{"formula": "AgCd2AlTe4", "sg": "I-42m", "case": "electrons", "xc": "r2SCAN + spin-orbit coupling", "peak relaxation-time-normalized power factor at room temperature [×10¹⁰ W/(m K² s)]": 1.3, "peak relaxation-time-normalized power factor at 600 K [×10¹⁰ W/(m K² s)]": 3.6, "peak relaxation-time-normalized power factor at 900 K [×10¹⁰ W/(m K² s)]": 9.9}
{"formula": "ZnAgYF₆", "sg": "P3̄1c", "case": "electron carriers", "xc": "r2SCAN + spin-orbit coupling", "peak relaxation-time-normalized power factor at room temperature [×10¹⁰ W/(m K² s)]": 3.0}
{"formula": "Ba₅Sb₃F", "sg": "I4/mcm", "case": "electron carriers", "xc": "HSE06 + spin-orbit coupling", "peak relaxation-time-normalized power factor at room temperature [×10¹⁰ W/(m K² s)]": 9.9, "peak relaxation-time-normalized power factor at 600 K [×10¹⁰ W/(m K² s)]": 25, "peak relaxation-time-normalized power factor at 900 K [×10¹⁰ W/(m K² s)]": 33}
{"formula": "CuS₂F", "sg": "C222₁", "case": "electron carriers", "xc": "HSE06 + spin-orbit coupling", "peak relaxation-time-normalized power factor at room temperature [×10¹⁰ W/(m K² s)]": 0.69, "peak relaxation-time-normalized power factor at 600 K [×10¹⁰ W/(m K² s)]": 2.8, "peak relaxation-time-normalized power factor at 900 K [×10¹⁰ W/(m K² s)]": 5.8}
{"formula": "MgAgAs-type PtErSb", "case": "electron carriers", "xc": "r2SCAN + spin-orbit coupling", "remark": "The undoped crystal's own electrons and holes change the coefficient by 10 μV/K or more up to 10¹⁸ per cm³ at 600 K and up to 10¹⁹ at 900 K, and the second set's often at heavier doping and lower temperature too. Those values hang on the gap, and on giving electrons and holes the same relaxation time. In the DFT code and without spin-orbit coupling, HSE06 gives these bands a gap of 0.67 eV", "peak relaxation-time-normalized power factor at room temperature [×10¹⁰ W/(m K² s)]": 22, "peak relaxation-time-normalized power factor at 600 K [×10¹⁰ W/(m K² s)]": 72, "peak relaxation-time-normalized power factor at 900 K [×10¹⁰ W/(m K² s)]": 120}
{"formula": "T2-MgAl2C2", "sg": "P-3m1", "case": "electrons", "xc": "r2SCAN + spin-orbit coupling", "peak relaxation-time-normalized power factor at room temperature [×10¹⁰ W/(m K² s)]": 16, "peak relaxation-time-normalized power factor at 600 K [×10¹⁰ W/(m K² s)]": 44, "peak relaxation-time-normalized power factor at 900 K [×10¹⁰ W/(m K² s)]": 76}
{"formula": "SrZrO₃ (strontium zirconate)", "sg": "Cmcm", "case": "electron carriers", "xc": "HSE06 + spin-orbit coupling", "maximum S²σ/τ at room temperature for abs(S) ≥ 100 μV/K [×10¹⁰ W/(m K² s)]": 5.3, "maximum S²σ/τ at 600 K for abs(S) ≥ 100 μV/K [×10¹⁰ W/(m K² s)]": 29}
{"formula": "beta-lead dioxide", "sg": "P4₂/mnm", "case": "holes in the valence band", "xc": "r2SCAN + spin-orbit coupling", "remark": "The undoped crystal's own electrons and holes change the coefficient by 10 μV/K or more up to 10²⁰ per cm³ at 300 K, up to 10²¹ at 600 K and up to 10²¹ at 900 K, and the second set's often at heavier doping and lower temperature too. Those values, of which some even have their sign reversed, hang on the overlap, and on giving electrons and holes the same relaxation time. r2SCAN can close a real gap", "peak relaxation-time-normalized power factor at room temperature [×10¹⁰ W/(m K² s)]": 14, "peak relaxation-time-normalized power factor at 600 K [×10¹⁰ W/(m K² s)]": 33, "peak relaxation-time-normalized power factor at 900 K [×10¹⁰ W/(m K² s)]": 27}
{"formula": "rock-salt terbium bismuthide", "case": "electron carriers", "xc": "HSE06 hybrid DFT", "peak relaxation-time-normalized power factor at room temperature [×10¹⁰ W/(m K² s)]": 0.98, "peak relaxation-time-normalized power factor at 600 K [×10¹⁰ W/(m K² s)]": 3.8, "peak relaxation-time-normalized power factor at 900 K [×10¹⁰ W/(m K² s)]": 8.5}
{"formula": "PdP2O6", "sg": "C2/c", "case": "holes", "xc": "HSE06 + spin-orbit coupling", "remark": "The holes are so heavy that they may hop rather than move in bands, which the calculation assumes", "peak relaxation-time-normalized power factor at room temperature [×10¹⁰ W/(m K² s)]": 13, "peak relaxation-time-normalized power factor at 600 K [×10¹⁰ W/(m K² s)]": 9.3, "peak relaxation-time-normalized power factor at 900 K [×10¹⁰ W/(m K² s)]": 7.1}
{"formula": "AgK₂P", "sg": "Cmcm", "case": "electron carriers", "xc": "HSE06 + spin-orbit coupling", "peak relaxation-time-normalized power factor at room temperature [×10¹⁰ W/(m K² s)]": 5.1, "peak relaxation-time-normalized power factor at 600 K [×10¹⁰ W/(m K² s)]": 15, "peak relaxation-time-normalized power factor at 900 K [×10¹⁰ W/(m K² s)]": 29}
{"formula": "Al2WO6", "sg": "P-31m", "case": "holes", "xc": "HSE06 + spin-orbit coupling", "maximum S²σ/τ at room temperature for abs(S) ≥ 100 μV/K [×10¹⁰ W/(m K² s)]": 7.1}
{"formula": "Te2Se", "sg": "R3m", "case": "electrons", "xc": "HSE06 + spin-orbit coupling", "peak relaxation-time-normalized power factor at room temperature [×10¹⁰ W/(m K² s)]": 11, "peak relaxation-time-normalized power factor at 600 K [×10¹⁰ W/(m K² s)]": 29, "peak relaxation-time-normalized power factor at 900 K [×10¹⁰ W/(m K² s)]": 46}
{"formula": "CaP₂", "sg": "P2₁/c", "case": "electron carriers", "xc": "r2SCAN + spin-orbit coupling", "remark": "The undoped crystal's own electrons and holes change the coefficient by 10 μV/K or more up to 10¹⁸ per cm³ at 900 K, and the second set's often at heavier doping and lower temperature too. Those values hang on the gap, and on giving electrons and holes the same relaxation time. r2SCAN usually makes a gap too narrow. HSE06 gives these bands a gap of 1.52 eV", "peak relaxation-time-normalized power factor at room temperature [×10¹⁰ W/(m K² s)]": 10, "peak relaxation-time-normalized power factor at 600 K [×10¹⁰ W/(m K² s)]": 28, "peak relaxation-time-normalized power factor at 900 K [×10¹⁰ W/(m K² s)]": 43}
{"formula": "Cu2Al2Te3S", "sg": "C2", "case": "holes", "xc": "HSE06 + spin-orbit coupling", "maximum S²σ/τ at room temperature for abs(S) ≥ 100 μV/K [×10¹⁰ W/(m K² s)]": 5.6}
{"formula": "Hg3CdSe4", "sg": "Pmn21", "case": "electrons", "xc": "HSE06 + spin-orbit coupling", "maximum S²σ/τ at 900 K for abs(S) ≥ 100 μV/K [×10¹⁰ W/(m K² s)]": 3.6}
{"formula": "ordered Ge₀.₂₅Si₀.₇₅", "sg": "P4̄m2", "case": "holes in the valence band", "xc": "HSE06 + spin-orbit coupling", "maximum S²σ/τ at room temperature for abs(S) ≥ 100 μV/K [×10¹⁰ W/(m K² s)]": 12}
{"formula": "GaNa₅Ge₂", "sg": "P2₁/m", "case": "holes in the valence band", "xc": "r2SCAN + spin-orbit coupling", "remark": "The undoped crystal's own electrons and holes change the coefficient by 10 μV/K or more up to 10¹⁹ per cm³ at 600 K and up to 10²⁰ at 900 K, and the second set's often at heavier doping and lower temperature too. Those values, of which some even have their sign reversed, hang on the gap, and on giving electrons and holes the same relaxation time. r2SCAN usually makes a gap too narrow. HSE06 gives these bands a gap of 0.38 eV", "peak relaxation-time-normalized power factor at room temperature [×10¹⁰ W/(m K² s)]": 14, "peak relaxation-time-normalized power factor at 600 K [×10¹⁰ W/(m K² s)]": 36, "peak relaxation-time-normalized power factor at 900 K [×10¹⁰ W/(m K² s)]": 49}
{"formula": "GaTe (gallium telluride)", "sg": "R3̄m", "case": "electron carriers", "xc": "HSE06 + spin-orbit coupling", "peak relaxation-time-normalized power factor at room temperature [×10¹⁰ W/(m K² s)]": 7.1, "peak relaxation-time-normalized power factor at 600 K [×10¹⁰ W/(m K² s)]": 19, "peak relaxation-time-normalized power factor at 900 K [×10¹⁰ W/(m K² s)]": 35}
{"formula": "Cs2Te2", "sg": "Pbam", "case": "electrons", "xc": "r2SCAN + spin-orbit coupling", "remark": "The undoped crystal's own electrons and holes change the coefficient by 10 μV/K or more up to 10¹⁸ per cm³ at 900 K, and the second set's often at heavier doping and lower temperature too. Those values hang on the gap, and on giving electrons and holes the same relaxation time. r2SCAN usually makes a gap too narrow. HSE06 gives these bands a gap of 1.74 eV", "peak relaxation-time-normalized power factor at room temperature [×10¹⁰ W/(m K² s)]": 9.1, "peak relaxation-time-normalized power factor at 600 K [×10¹⁰ W/(m K² s)]": 18, "peak relaxation-time-normalized power factor at 900 K [×10¹⁰ W/(m K² s)]": 23}
{"formula": "Sr₃Bi₂ (tristrontium dibismuthide)", "sg": "R3̄", "case": "electron carriers", "xc": "r2SCAN + spin-orbit coupling", "remark": "The undoped crystal's own electrons and holes change the coefficient by 10 μV/K or more up to 10¹⁸ per cm³ at 300 K, up to 10¹⁹ at 600 K and up to 10²⁰ at 900 K, and the second set's often at heavier doping and lower temperature too. Those values, of which some even have their sign reversed, hang on the gap, and on giving electrons and holes the same relaxation time. r2SCAN usually makes a gap too narrow. HSE06 gives these bands a gap of 0.25 eV", "peak relaxation-time-normalized power factor at room temperature [×10¹⁰ W/(m K² s)]": 4.0, "peak relaxation-time-normalized power factor at 600 K [×10¹⁰ W/(m K² s)]": 7.3, "peak relaxation-time-normalized power factor at 900 K [×10¹⁰ W/(m K² s)]": 10}